Simulation summary

With r²SCAN, we obtain for Sr3GaGe3 [#12] an energy above hull of 52 meV/atom, a cohesive energy of 3.47 eV/atom, a states at Fermi level of 0.23 per eV per atom, an unenhanced Sommerfeld coefficient of 3.85 mJ/(mol K²) and a density of 4.87 g/cm³. With PBEsol+DMFT, we obtain for Mg6Rh2Pt [P-3m1] (-2% biaxial strain in the (0001) plane) an electronic heat capacity coefficient γ of 5.841 mJ/(mol K²). Calculations on Y2InAlC [P4/mmm] with r²SCAN yield an energy above hull of 60 meV/atom, a cohesive energy of 4.90 eV/atom, a states at Fermi level of 0.22 per eV per atom, an unenhanced Sommerfeld coefficient of 2.55 mJ/(mol K²) and a density of 5.42 g/cm³. With r²SCAN, we obtain for Cu3Sn in which Zn and Sb respectively replace 12 of 30 Cu and 1 of 10 Sn atoms (remark: it fails the test of stability) a volume change on forming from the elements of -2.82 %, a heat of formation of 0.0434 eV/atom and an energy above competing phases of 0.12 eV/atom. Calculations on ZnGaAlF6 [#149] with r²SCAN yield an isochoric heat capacity (50 K) of 49.5 J/(mol K), an isochoric heat capacity (100 K) of 95.4 J/(mol K), an isochoric heat capacity (200 K) of 157.5 J/(mol K), an isochoric heat capacity (298 K) of 186.3 J/(mol K), an isochoric heat capacity (600 K) of 213.3 J/(mol K) and an isochoric heat capacity (1000 K) of 220.5 J/(mol K). Calculations on YbRuIrGe2 [#119] with r²SCAN yield an energy above hull of 0.0 meV/atom, a cohesive energy of 5.37 eV/atom, a states at Fermi level of 0.79 per eV per atom, an unenhanced Sommerfeld coefficient of 9.35 mJ/(mol K²), a density of 11.52 g/cm³ and a formation energy with spin-orbit coupling of -0.730 eV/atom. Calculations on La2Pd4CuGe3 [#115] with r²SCAN yield an energy above hull of 7 meV/atom, a cohesive energy of 4.78 eV/atom, a states at Fermi level of 0.52 per eV per atom, an unenhanced Sommerfeld coefficient of 12.3 mJ/(mol K²) and a density of 8.53 g/cm³. With r²SCAN, we obtain for ZrZnGe [P4/nmm] an energy above hull of 56 meV/atom, a cohesive energy of 4.23 eV/atom, a states at Fermi level of 0.32 per eV per atom, an unenhanced Sommerfeld coefficient of 2.25 mJ/(mol K²) and a density of 7.39 g/cm³. Calculations on FeCo7 [#225] with r²SCAN yield an energy above hull of 43 meV/atom, a cohesive energy of 4.73 eV/atom, a states at Fermi level of 0.60 per eV per atom, an unenhanced Sommerfeld coefficient of 11.28 mJ/(mol K²) and a density of 8.87 g/cm³. Calculations on ordered Mg0.5Cd0.5Se [#8] with r2SCAN+rVV10 yield an isochoric heat capacity (50 K) of 18.2 J/(mol K), an isochoric heat capacity (100 K) of 32.6 J/(mol K), an isochoric heat capacity (200 K) of 43.8 J/(mol K), an isochoric heat capacity (298 K) of 46.8 J/(mol K), an isochoric heat capacity (600 K) of 49.2 J/(mol K) and an isochoric heat capacity (1000 K) of 49.6 J/(mol K). With r2SCAN+U, we obtain for Li5Cu3Ni2O10 [#2] an energy above hull of 51 meV/atom, a states at Fermi level of 0.28 per eV per atom, an unenhanced Sommerfeld coefficient of 13.0 mJ/(mol K²) and a density of 4.97 g/cm³. Calculations on scheelite ErVO4 with r²SCAN yield a vibrational entropy (50 K) of 6.6 J/(mol K), a vibrational entropy (100 K) of 27.6 J/(mol K), a vibrational entropy (200 K) of 73.8 J/(mol K), a vibrational entropy (298 K) of 113.4 J/(mol K), a vibrational entropy (600 K) of 200.4 J/(mol K) and a vibrational entropy (1000 K) of 272.4 J/(mol K). Calculations on a (0 0 1)-oriented Ti5O2 surface [#15] (thickness t = 5.4 Å) with PBEsol+DMFT yield an electronic heat capacity coefficient γ of 18.599 mJ/(mol K²). With r²SCAN, we obtain for Sc3Ni8Sn [#160] an energy above hull of 11 meV/atom, a cohesive energy of 4.82 eV/atom, a states at Fermi level of 0.82 per eV per atom, an unenhanced Sommerfeld coefficient of 23.3 mJ/(mol K²), a density of 7.48 g/cm³ and a formation energy with spin-orbit coupling of -0.436 eV/atom. With r²SCAN, we obtain for La2Pd3AuSn2 [#156] an energy above hull of 44 meV/atom, a cohesive energy of 4.60 eV/atom, a states at Fermi level of 0.56 per eV per atom, an unenhanced Sommerfeld coefficient of 10.48 mJ/(mol K²), a density of 9.47 g/cm³ and a formation energy with spin-orbit coupling of -0.841 eV/atom. Calculations on ZnWN2 [#186] with r²SCAN yield an energy above hull of 12 meV/atom, a cohesive energy of 5.19 eV/atom, a states at Fermi level of 0.014 per eV per atom, an unenhanced Sommerfeld coefficient of 0.12 mJ/(mol K²), a density of 10.91 g/cm³ and a formation energy with spin-orbit coupling of -0.419 eV/atom. Calculations on Pt2ZnIn [#123] with r²SCAN yield an energy above hull of 107 meV/atom, a cohesive energy of 4.33 eV/atom, a states at Fermi level of 0.33 per eV per atom, an unenhanced Sommerfeld coefficient of 3.12 mJ/(mol K²), a density of 14.97 g/cm³ and a formation energy with spin-orbit coupling of -0.486 eV/atom. With r²SCAN, we obtain for CaNiIr [#74] an energy above hull of 20 meV/atom, a cohesive energy of 5.02 eV/atom, a states at Fermi level of 0.65 per eV per atom, an unenhanced Sommerfeld coefficient of 4.59 mJ/(mol K²), a density of 9.84 g/cm³ and a formation energy with spin-orbit coupling of -0.398 eV/atom. With r²SCAN, we obtain for Nb3MnRu4 [#47] an energy above hull of 5 meV/atom, a cohesive energy of 6.27 eV/atom, a states at Fermi level of 0.47 per eV per atom, an unenhanced Sommerfeld coefficient of 8.80 mJ/(mol K²) and a density of 9.98 g/cm³. With PBEsol+DMFT, we obtain for C15 TaCo2 an electronic heat capacity coefficient γ of 19.485 mJ/(mol K²). Calculations on Zr2Ni3AgAl2 [#156] with r²SCAN yield an energy above hull of 72 meV/atom, a cohesive energy of 4.93 eV/atom, a states at Fermi level of 0.32 per eV per atom, an unenhanced Sommerfeld coefficient of 6.08 mJ/(mol K²) and a density of 6.98 g/cm³. Calculations on PtTe2Br [#12] with r2SCAN+rVV10 yield an energy above hull of 10 meV/atom, a cohesive energy of 3.58 eV/atom, a states at Fermi level of 0.40 per eV per atom, an unenhanced Sommerfeld coefficient of 3.76 mJ/(mol K²), a density of 8.44 g/cm³ and a formation energy with spin-orbit coupling of -0.422 eV/atom. With PBEsol+DMFT, we obtain for Co2Se3 [#148] an electronic heat capacity coefficient γ of 13.445 mJ/(mol K²). Calculations on CuMg2(AsO4)2 [#2] with r²SCAN yield an isochoric heat capacity (50 K) of 30 J/(mol K), an isochoric heat capacity (100 K) of 91 J/(mol K), an isochoric heat capacity (200 K) of 181 J/(mol K), an isochoric heat capacity (298 K) of 231 J/(mol K), an isochoric heat capacity (600 K) of 292 J/(mol K) and an isochoric heat capacity (1000 K) of 312 J/(mol K). With r²SCAN, we obtain for K2PaF7 [#15] a vibrational entropy (50 K) of 32 J/(mol K), a vibrational entropy (100 K) of 95 J/(mol K), a vibrational entropy (200 K) of 207 J/(mol K), a vibrational entropy (298 K) of 291 J/(mol K), a vibrational entropy (600 K) of 454 J/(mol K) and a vibrational entropy (1000 K) of 579 J/(mol K). With r2SCAN, quasi-harmonic to first order, at constant pressure, with the electrons' part, if any, we obtain for LiAgO [#139] a heat capacity at constant pressure at 300 K by r2SCAN of 61.5 J/(mol K). Calculations on Ca2AgIn [#123] with r²SCAN yield an energy above hull of 33 meV/atom, a cohesive energy of 2.77 eV/atom, a states at Fermi level of 0.60 per eV per atom, an unenhanced Sommerfeld coefficient of 5.68 mJ/(mol K²) and a density of 4.70 g/cm³. With PBEsol+DMFT, we obtain for WRuCu [#107] an electronic heat capacity coefficient γ of 8.133 mJ/(mol K²). Calculations on Ni3Sn4 with 1 of 12 Sn atoms replaced by Ga with r²SCAN yield a volume change on forming from the elements of -12.15 %, a heat of formation of -0.2425 eV/atom and an energy above competing phases of 0.0178 eV/atom. Calculations on CoPdZrSi2 [#22] with PBEsol+DMFT yield an electronic heat capacity coefficient γ of 10.295 mJ/(mol K²). With PBEsol+DMFT, we obtain for Z phase (NbCrN) (+1% strain along the [110] axis, no transverse cell relaxation) an electronic heat capacity coefficient γ of 3.204 mJ/(mol K²). Calculations on Y4P3S [#139] with r²SCAN yield an energy above hull of 0.0 meV/atom, a cohesive energy of 5.74 eV/atom, a states at Fermi level of 0.20 per eV per atom, an unenhanced Sommerfeld coefficient of 3.76 mJ/(mol K²) and a density of 4.45 g/cm³.